## In2RhCo3Ti2 (P4_2/mcm)
r²SCAN results
net magnetic moment: 0.82 μB/formula unit

## SnGa2InZn (I4mm)
r²SCAN results
total spin moment: 0.00 μB per formula unit

## CuGe3N4 (Aea2)
r²SCAN+rVV10 results
net moment: 0.00 μB per formula unit

## Pt5MgAs (P4/mmm)
r²SCAN results
magnetic moment: 0.00 μB/formula unit

## CrAuO2 (Cmcm)
DD-r²SCANH results
magnetic moment: 0.00 μB/formula unit

## Sr3As (R-3m)
r²SCAN+rVV10 results
magnetic moment per formula unit: 0.74 μB

## RuHfCu2S5 (Pmn2_1)
r²SCAN+rVV10 results
remark: the magnetic order is undecided
net magnetic moment: 0.04 μB/formula unit

## NaLi2AlF6 (R-3)
r²SCAN+rVV10 results
total spin moment: 0.00 μB/formula unit